Simulation summary

CaZrO$_3$ in R$\bar{3}$c / rigid-ion Morse (force field) / lowest optical phonon at the zone centre (negative if imaginary): -102.5 cm⁻¹
ScRhTe in F-43m, +0.75% biaxial strain in the (001) plane / HSE06 / lowest optical phonon at the zone centre (negative if imaginary): 170.3 cm⁻¹
Pt$_2$Cu$_2$Al in I4/mmm / PBEsol / lowest optical phonon at the zone centre (negative if imaginary): 77.55 cm⁻¹
Ag$_2$CdGeS$_4$ in I$\bar{4}$2m, +2% axial strain along [100] at fixed cross-section / HSE06 / lowest optical phonon at the zone centre (negative if imaginary): 43.12 cm⁻¹
TaPt6Al in P4/mmm / r2SCAN / lowest optical phonon at the zone centre (negative if imaginary): 84.94 cm⁻¹
Y$_2$Rh$_3$Al in R$\bar{3}$m / PBEsol / lowest optical phonon at the zone centre (negative if imaginary): 74.59 cm⁻¹ / resistivity from phonons at 300 K (in the basal plane): 28.99 μΩ cm / resistivity from phonons at 300 K (along c): 11.68 μΩ cm / electron-phonon coupling constant λ: 0.283 / electrons' mean free path at 300 K: 8.384 nm
Ca$_2$LaNbO$_6$ in R3, pressure: 4 GPa / r2SCAN / lowest optical phonon at the zone centre (negative if imaginary): 136.7 cm⁻¹ / mean electronic relative permittivity: 4.191 / long-wavelength refractive index (mean over directions): 2.047 / birefringence (extraordinary less ordinary index): -0.054
RbNaAsH in P3m1 / PBEsol / lowest optical phonon at the zone centre (negative if imaginary): 62.36 cm⁻¹